r2SCAN+rVV10 gives indium sulfide (space group Cmc2$_{1}$) an average net Bader charge per In atom of 1.39 e and an average net Bader charge per S atom of -0.93 e.
r²SCAN gives PdCo$_{7}$ (space group Fm$\bar{3}$m) an average net Bader charge per Co atom of 0.09 e and an average net Bader charge per Pd atom of -0.62 e.